Calculations on Ag2MgSn (space group P4/mmm, #123) with PET-OMAD-S (machine-learned potential) yield a frequency of the lowest Γ-point optical mode (negative values denote imaginary frequencies) of 67.22 cm^-1, a mean linear thermal expansivity at 300 K of 22.43 ppm/K, an average Grüneisen parameter at 300 K of 2.259, a Cp at 300 K of 101.16 J/(mol K) and an entropy at 298.15 K of 175.44 J/(mol K).

With r²SCAN, we obtain for Ba2Ag3AuIn4 (space group P-4m2) an E_above_hull of 39 meV/atom, an energy of cohesion of 2.99 eV/atom, a total density of states (TDOS) at EF of 0.56 per eV per atom, an unrenormalized Sommerfeld coefficient γ0 of 13.3 mJ/(mol K²), a crystal density of 7.75 g/cm³ and a ΔHf (incl. SOC) of -0.426 eV/atom.

With PET-MAD, harmonic, at constant volume, on a structure that the potential relaxed and DFT didn't, we obtain for Ca2GaN3Sn (space group Pnma, #62) a constant-volume heat capacity CV at 298 K (MLIP, harmonic approximation) of 144.2 J/(mol K).

Calculations on WTiC2 (space group R-3m) with PBEsol+DMFT yield a Sommerfeld parameter γ of 2.896 mJ/(mol K²).

Calculations on As2BPd8 (space group C2/m, #12) with r²SCAN yield an E_above_hull of 87 meV/atom, an energy of cohesion of 4.32 eV/atom, a total density of states (TDOS) at EF of 0.35 per eV per atom, an unrenormalized Sommerfeld coefficient γ0 of 9.1 mJ/(mol K²) and a crystal density of 10.59 g/cm³.

With r²SCAN, we obtain for WMoMn4 (space group F-43m) an E_above_hull of 144 meV/atom, an energy of cohesion of 4.28 eV/atom, a total density of states (TDOS) at EF of 0.65 per eV per atom, an unrenormalized Sommerfeld coefficient γ0 of 9.12 mJ/(mol K²), a crystal density of 10.21 g/cm³ and a ΔHf (incl. SOC) of 0.146 eV/atom.

With PBEsol+DMFT, we obtain for the (010) HfN2TiZr2 surface (space group Amm2, #38) (3.8-Å-thick slab) a Sommerfeld parameter γ of 15.618 mJ/(mol K²).

Calculations on AgAl (space group Pmma, #51) with r²SCAN yield a mean linear thermal expansivity at 300 K of 20.17 ppm/K, an average Grüneisen parameter at 300 K of 2.541, a Cp at 300 K of 49.62 J/(mol K) and an entropy at 298.15 K of 72.34 J/(mol K).

Calculations on HfGeTe4 (space group Cmc21) with r²SCAN+rVV10 yield a CV at 50 K of 69.6 J/(mol K), a CV at 100 K of 116.4 J/(mol K), a CV at 200 K of 139.8 J/(mol K), a CV at 298 K of 145.2 J/(mol K), a CV at 600 K of 148.2 J/(mol K) and a CV at 1000 K of 149.4 J/(mol K).

With r²SCAN, we obtain for Al3Mg2MnS8 (space group R-3m, #166) an E_above_hull of 31 meV/atom, an energy of cohesion of 4.24 eV/atom, a total density of states (TDOS) at EF of 0.14 per eV per atom, an unrenormalized Sommerfeld coefficient γ0 of 4.6 mJ/(mol K²) and a crystal density of 2.76 g/cm³.

With r²SCAN, we obtain for Y2CuGe4O12 (space group P-1) a CV at 50 K of 57 J/(mol K), a CV at 100 K of 152 J/(mol K), a CV at 200 K of 277 J/(mol K), a CV at 298 K of 348 J/(mol K), a CV at 600 K of 431 J/(mol K) and a CV at 1000 K of 458 J/(mol K).

With PET-OMat, harmonic, at constant volume, on a structure that the potential relaxed and DFT didn't, we obtain for Mn2NF (space group Cmmm) a constant-volume heat capacity CV at 298 K (MLIP, harmonic approximation) of 84.4 J/(mol K).

With r²SCAN, we obtain for SrMgAg4 (space group F-43m) an E_above_hull of 56 meV/atom, an energy of cohesion of 2.67 eV/atom, a total density of states (TDOS) at EF of 0.57 per eV per atom, an unrenormalized Sommerfeld coefficient γ0 of 8.04 mJ/(mol K²) and a crystal density of 6.97 g/cm³.

When OSr (Fm-3m) is measured, the linear thermal expansion coefficient is 13.1 10⁻⁶/K, the Grüneisen parameter is 1.74 and the heat capacity is 45 J/(mol K) (298 K). When OSr (cubic, Fm-3m) is measured, the linear thermal expansion coefficient is 13.53 10⁻⁶/K (298 to 1273 K). Calculations on OSr (space group P63/mmc, #194) (relaxed from P63/mmc) with PET-OMAD-S (machine-learned potential) yield a frequency of the lowest Γ-point optical mode (negative values denote imaginary frequencies) of 121.5 cm^-1, a mean linear thermal expansivity at 300 K of 9.121 ppm/K, a linear thermal expansion coefficient perpendicular to the c axis at 300 K of 7.099 ppm/K, a linear thermal expansion coefficient parallel to the c axis at 300 K of 13.16 ppm/K, an average Grüneisen parameter at 300 K of 1.085 and a Cp at 300 K of 44.82 J/(mol K).

Calculations on BaCu3O4 (space group Cmmm, #65) (-1.5% [100] uniaxial strain) with PBEsol+DMFT yield a Sommerfeld parameter γ of 22.152 mJ/(mol K²).

With r²SCAN, we obtain for Hf5PdRu4 (space group P4/mmm, #123) an E_above_hull of 32 meV/atom, an energy of cohesion of 6.91 eV/atom, a total density of states (TDOS) at EF of 0.47 per eV per atom, an unrenormalized Sommerfeld coefficient γ0 of 11.0 mJ/(mol K²), a crystal density of 13.59 g/cm³ and a ΔHf (incl. SOC) of -0.805 eV/atom.

With r²SCAN, we obtain for Ca2NNbO3 (space group Cmc21, #36) a vib. entropy (50 K) of 5.6 J/(mol K), a vib. entropy (100 K) of 28.0 J/(mol K), a vib. entropy (200 K) of 84.0 J/(mol K), a vib. entropy (298 K) of 133.0 J/(mol K), a vib. entropy (600 K) of 238.7 J/(mol K) and a vib. entropy (1000 K) of 324.1 J/(mol K).

Calculations on AgCaP (space group P-62m, #189) with r²SCAN yield an E_above_hull of 0.0 meV/atom, an energy of cohesion of 3.66 eV/atom, a total density of states (TDOS) at EF of 0.002 per eV per atom, an unrenormalized Sommerfeld coefficient γ0 of 0.018 mJ/(mol K²) and a crystal density of 4.98 g/cm³.

Calculations on GeTi7 (space group Pm-3, #200) with PBEsol+DMFT yield a Sommerfeld parameter γ of 38.936 mJ/(mol K²).

Calculations on CaCu5-type Cu5La with r²SCAN yield a vib. entropy (50 K) of 25.8 J/(mol K), a vib. entropy (100 K) of 82.8 J/(mol K), a vib. entropy (200 K) of 169.2 J/(mol K), a vib. entropy (298 K) of 225.0 J/(mol K), a vib. entropy (600 K) of 327.6 J/(mol K) and a vib. entropy (1000 K) of 403.2 J/(mol K).

Calculations on CaCoPN (space group P4/nmm) with r²SCAN yield an E_above_hull of 0.0 meV/atom, an energy of cohesion of 4.86 eV/atom, a total density of states (TDOS) at EF of 0.24 per eV per atom, an unrenormalized Sommerfeld coefficient γ0 of 2.24 mJ/(mol K²) and a crystal density of 4.55 g/cm³.

With r²SCAN, we obtain for CrNb2Pt9 (space group P4/mmm, #123) an E_above_hull of 19 meV/atom, an energy of cohesion of 6.20 eV/atom, a total density of states (TDOS) at EF of 0.28 per eV per atom, an unrenormalized Sommerfeld coefficient γ0 of 7.9 mJ/(mol K²), a crystal density of 17.82 g/cm³ and a ΔHf (incl. SOC) of -0.560 eV/atom.

With r²SCAN, we obtain for OsReTi2 (space group Fm-3m, #225) an E_above_hull of 22 meV/atom, an energy of cohesion of 6.88 eV/atom, a total density of states (TDOS) at EF of 0.68 per eV per atom, an unrenormalized Sommerfeld coefficient γ0 of 6.36 mJ/(mol K²), a crystal density of 13.27 g/cm³ and a ΔHf (incl. SOC) of -0.611 eV/atom.

With r²SCAN, we obtain for WCrAl2 (space group F-43m) an E_above_hull of 171 meV/atom, an energy of cohesion of 4.68 eV/atom, a total density of states (TDOS) at EF of 0.08 per eV per atom, an unrenormalized Sommerfeld coefficient γ0 of 0.76 mJ/(mol K²), a crystal density of 8.76 g/cm³ and a ΔHf (incl. SOC) of -0.005 eV/atom.